| formula | symmetry | functional | remark | result |
|---|---|---|---|---|
| NaLiGeO3 | No. 9 | DFT-PBE | - | total spin moment 0.00 μB per formula unit |
| L10 PdAg | P4/mmm | r2SCAN+rVV10 | - | total spin moment 0.00 μB per formula unit |
| CoFe7 | No. 225 | optB86b-vdW | another spin order may be lower | total spin moment per formula unit 19.58 μB |
| Ba3ZnCrO6 | No. 167 | PBE+U | - | magnetic moment per formula unit 0.00 μB |
| LiRhTl2 | No. 123 | DFT-r2SCAN | the magnetic order is undecided | magnetic moment 0.3 μB per formula unit |
| Ti2Nb2Co3Ru | No. 69 | DFT-PBEsol | another spin order may be lower | net moment m per formula unit 4.03 μ_B |
| GaTiO2(AsO4) | No. 2 | r2SCAN+rVV10 | - | total spin moment 0.00 μB/formula unit |
| Fe2BiO | No. 141 | DFT-r2SCAN | - | total spin moment per formula unit 0.00 μB |